- monoclinic HfTiNb intermetallic in C2/m: r²SCAN CIELAB lightness L* 78, a* 2, b* coordinate in CIELAB colour space 3, C* (CIELAB color) 3
- trigonal Y2AgIn3 intermetallic in P3m1: r²SCAN CIELAB lightness L* 79, a* 2, b* coordinate in CIELAB colour space 3, C* (CIELAB color) 4
- orthorhombic Zr6TaIn5 intermetallic in Cmmm: r²SCAN CIELAB lightness L* 77, a* -1, b* coordinate in CIELAB colour space 1, C* (CIELAB color) 2
- BaNi2Zn in Pmma: r²SCAN CIELAB lightness L* 77, a* 1, b* coordinate in CIELAB colour space 1, C* (CIELAB color) 2
- tetragonal BaAuAlSn2 intermetallic in I4mm: r²SCAN CIELAB lightness L* 79, a* 1, b* coordinate in CIELAB colour space 1, C* (CIELAB color) 2
- hexagonal scandium cobalt silicide ScCo3Si2 in P6/mmm: r²SCAN CIELAB lightness L* 74, a* 1, b* coordinate in CIELAB colour space -1, C* (CIELAB color) 1
- tetragonal yttrium scandium gallium nitride Y2ScGaN in P4/mmm: r²SCAN CIELAB lightness L* 78, a* 4, b* coordinate in CIELAB colour space 5, C* (CIELAB color) 6
- orthorhombic holmium nickel silicide Ho2Ni3Si5 in Ibam: r²SCAN CIELAB lightness L* 75, a* 0.00, b* coordinate in CIELAB colour space 0.00, C* (CIELAB color) 0.00
- hexagonal La2Zn3Al6 intermetallic in P-62m: r²SCAN CIELAB lightness L* 83, a* 2, b* coordinate in CIELAB colour space -1, C* (CIELAB color) 2
- tetragonal copper scandium selenide CuSc5Se4 in I4/m: r²SCAN CIELAB lightness L* 67, a* 4, b* coordinate in CIELAB colour space 9, C* (CIELAB color) 10
- tetragonal thulium ruthenium silicide TmRu2Si2 in I4/mmm: r²SCAN CIELAB lightness L* 74, a* -3, b* coordinate in CIELAB colour space 7, C* (CIELAB color) 7
- monoclinic LaMg11Pd intermetallic in C2/m: r²SCAN CIELAB lightness L* 88, a* 1, b* coordinate in CIELAB colour space 4, C* (CIELAB color) 4
- tetragonal Hf5IrZn4 intermetallic in P4/mmm: r²SCAN CIELAB lightness L* 80, a* -1, b* coordinate in CIELAB colour space 4, C* (CIELAB color) 4
- hexagonal thorium palladium antimonide Th6PdSb2 in P-62m: r²SCAN+rVV10 CIELAB lightness L* 86, a* -1, b* coordinate in CIELAB colour space 9, C* (CIELAB color) 9
- hexagonal Ti4PN2S in P-6m2: r²SCAN CIELAB lightness L* 78, a* 2, b* coordinate in CIELAB colour space 1, C* (CIELAB color) 2
- tetragonal Ca2Cu4As3P in P-4m2: r²SCAN CIELAB lightness L* 66, a* -2, b* coordinate in CIELAB colour space -6, C* (CIELAB color) 6